DFT results

* Cd2TaN3 in Cmc21: DFT-r2SCAN calculated Kane energy of the transition across the least direct gap 0.03 eV, calculated height of the onset of absorption above the band gap 0.76 eV
* cubic BAs in No. 216: DFT-r2SCAN calculated Kane energy of the transition across the least direct gap 12.80 eV